Task: estimate the DFT (PBEsol) result for Cu2SnTe2S [Cc].
Answer: unit cell volume 595.3 Å³ and number of formula units Z 4

Q: What does PET-MAD-S 1.6 (machine-learned potential) give for La4Zn2In [R-3m, no. 166]?
A: The unit cell volume (hexagonal axes, 21 atoms) is 603.9 Å³.

Q: What does PET-OMat-S (machine-learned potential) give for MnFe5P [P4/mmm, no. 123]?
A: The unit cell volume is 79.78 Å³, the number of atoms in the cell is 7 and the volume per atom is 11.40 Å³.

Q: What does r2SCAN meta-GGA give for NbCu2Al [P4/mmm, no. 123]?
A: The unit cell volume is 55.22 Å³, the number of formula units Z is 1 and the volume per atom is 13.81 Å³.

Q: What does DFT (PBEsol) give for Sc4CP2 [Pbam, no. 55]?
A: The unit cell volume is 243.2 Å³, the number of atoms in the cell is 14 and the volume per atom is 17.37 Å³.

Q: What does r2SCAN meta-GGA give for Ba2PaTiO6 [Fm-3m, no. 225]?
A: The unit cell volume is 604.4 Å³ and the number of atoms in the cell is 40.

Q: What does PET-OMat-S (machine-learned potential) give for VSn2 [P6422, no. 181]?
A: The unit cell volume is 178.3 Å³ and the number of atoms in the cell is 9.

Task: estimate the r2SCAN meta-GGA result for La2O2Te [I4/mmm, no. 139].
Answer: unit cell volume (Z = 2) 224.4 Å³

Task: estimate the PET-OMat-S (machine-learned potential) result for YbPd2 [Fd-3m, no. 227].
Answer: unit cell volume (24 atoms) 445.0 Å³

Q: What does DFT (PBE) give for NiCoIn [P63/mmc]?
A: The unit cell volume is 84.49 Å³ and the number of formula units Z is 2.

Q: What does r2SCAN+rVV10 give for Cs2Pb2O3 [I213]?
A: The unit cell volume is 729.7 Å³ and the number of atoms in the cell is 28.

Q: What does DFT-LDA give for LiTlCl4 [C2/m, no. 12]?
A: The unit cell volume is 266.8 Å³ and the number of atoms in the cell is 12.

Task: estimate the DFT (PBEsol) result for In6GaP2Sb5 [R3m].
Answer: unit cell volume (hexagonal axes, Z = 3) 1303 Å³

Q: What does HSEsol give for Ti2MoGa2 [C2/m, no. 12]?
A: The unit cell volume is 151.9 Å³ and the number of atoms in the cell is 10.

Q: What does MS2 give for CdBeSSe [R3m]?
A: The unit cell volume (hexagonal axes, 12 atoms) is 250.6 Å³.

Task: estimate the HSE06 hybrid DFT result for InPS4 [I-4, no. 82].
Answer: unit cell volume (12 atoms) 304.7 Å³

Task: estimate the r2SCAN+rVV10 result for MgCdTeSe [R3m, no. 160].
Answer: unit cell volume (hexagonal axes) 364.6 Å³, number of formula units Z 3 and volume per atom 30.38 Å³

Task: estimate the r2SCAN meta-GGA result for (NH4)3NaSn4F12 [P1, no. 1].
Answer: unit cell volume (32 atoms) 409.6 Å³

Task: estimate the r2SCAN meta-GGA result for ThPtPb [F-43m].
Answer: unit cell volume (Z = 4) 323.2 Å³

Task: estimate the BLYP result for Na2ZnGe [F-43m, no. 216].
Answer: unit cell volume (16 atoms) 333.5 Å³

Task: estimate the DFT (PBEsol) result for In2Al4N3As3 [P3m1, no. 156].
Answer: unit cell volume 212.3 Å³ and number of atoms in the cell 12

Q: What does r2SCAN+rVV10 give for YbBi2 [I4/mmm, no. 139]?
A: The unit cell volume is 200.6 Å³, the number of atoms in the cell is 6 and the volume per atom is 33.44 Å³.

Task: estimate the r2SCAN meta-GGA result for Cu16Zn7MnSn8Se24S8 [P1, no. 1].
Answer: unit cell volume (Z = 1) 1427 Å³

Task: estimate the r2SCAN meta-GGA result for NASICON-type RbSn2(PO4)3.
Answer: unit cell volume (hexagonal axes) 1450 Å³ and number of formula units Z 6

Q: What does HSE06 hybrid DFT give for SnAg [P63/mmc, no. 194]?
A: The unit cell volume (4 atoms) is 93.36 Å³.

Task: estimate the DFT (PBE) result for hexagonal LiCdBO3.
Answer: unit cell volume 202.3 Å³, number of formula units Z 3 and volume per atom 11.24 Å³

Task: estimate the r2SCAN meta-GGA result for Ti4Bi2P [I4/mcm, no. 140].
Answer: unit cell volume (28 atoms) 532.8 Å³ and volume per atom 19.03 Å³

Task: estimate the r2SCAN meta-GGA result for La3Ir2Ga9 [Immm, no. 71].
Answer: unit cell volume 542.9 Å³ and number of atoms in the cell 28

Q: What does r2SCAN meta-GGA give for Ag4TeSe5 [I4/m]?
A: The unit cell volume (20 atoms) is 437.2 Å³.

Q: What does RPBE give for δ-HfN?
A: The unit cell volume (8 atoms) is 96.13 Å³ and the volume per atom is 12.02 Å³.

Q: What does r2SCAN meta-GGA give for Sr2CaBe3Ge3 [P-6m2]?
A: The unit cell volume (9 atoms) is 190.4 Å³.

Task: estimate the r2SCAN+rVV10 result for SrSn2S3 [Imm2, no. 44].
Answer: unit cell volume 309.4 Å³ and number of formula units Z 2